Simulation summary

PBEsol run on hexagonal lanthanum oxysulfide finished: volume of the unit cell = 96.26 Å³, number of atoms in the cell = 5
PBEsol run on Mn6Al2GaSi3 [Immm] finished: volume of the unit cell = 284.8 Å³, number of atoms in the cell = 24
PET-OMAD-S (machine-learned potential) run on MgHf2In [P4/mmm] finished: volume of the unit cell (Z = 1) = 82.78 Å³, volume per atom = 20.70 Å³
HSE12s run on Zr2WAu [Fm-3m] finished: volume of the unit cell (16 atoms) = 304.4 Å³
r2SCAN run on CsNa2BP2 [I4/mmm] finished: volume of the unit cell (12 atoms) = 328.9 Å³
rev-vdW-DF2 run on PbSnI4 [R-3m] finished: volume of the unit cell (hexagonal axes) = 749.7 Å³, number of atoms in the cell = 18, volume per atom = 41.65 Å³
r2SCAN run on HfTa4CN3 [Cm] finished: volume of the unit cell (Z = 2) = 214.9 Å³
PBE+D3(BJ) run on NbSeTe [R3m] finished: volume of the unit cell (hexagonal axes, Z = 3) = 208.0 Å³
PBEsol run on strontium peroxide (SrO2) [Cmcm] finished: volume of the unit cell (12 atoms) = 205.6 Å³, volume per atom = 17.14 Å³
r2SCAN run on CaAl2SiO6 [C2] finished: volume of the unit cell (Z = 4) = 420.8 Å³, volume per atom = 10.52 Å³
r2SCAN run on Zr5Ge4 [P63/mcm] finished: volume of the unit cell (Z = 2) = 343.4 Å³, volume per atom = 19.08 Å³
HISS run on NbCrN [P4/nmm] finished: volume of the unit cell = 64.68 Å³, number of formula units Z = 2
PBEsol run on GaBNAs [P3m1] finished: volume of the unit cell (4 atoms) = 50.69 Å³
r2SCAN run on MgTa9MoGa [P3c1] finished: volume of the unit cell (24 atoms) = 423.6 Å³
r2SCAN+rVV10 run on RbTmBr4 [C2/c] finished: volume of the unit cell = 1035 Å³, number of formula units Z = 4, volume per atom = 43.12 Å³
rev-vdW-DF2 run on SnMoTe4 [P3m1] finished: volume of the unit cell (6 atoms) = 169.6 Å³